First-principles data

## bixbyite-type Tm₂S₃
r2SCAN meta-GGA results
unit cell volume (80 atoms): 1947 Å³

## monoclinic VTaF (Cm, No. 8)
PET-OMAD-S (machine-learned potential) results
volume of the unit cell (Z = 2): 80.45 Å³

## monoclinic NbNi₂O₅ (Cc, No. 9)
r2SCAN+U results
volume of the unit cell: 329.3 Å³
number of formula units Z: 4

## orthorhombic Ge₇C (Amm2, No. 38)
DFT (PBEsol) results
unit cell volume (Z = 2): 320.2 Å³
volume per atom: 20.01 Å³